compound & symmetry & method & undoped carriers of each sign (600 K) [per cm³] & undoped carriers of each sign (900 K) [per cm³] \\
\hline
Sr$_{3}$SnSe$_{4}$ & Pmm2, No. 25 & HSE06+SOC & 1.8e+15 & 7.7e+16 \\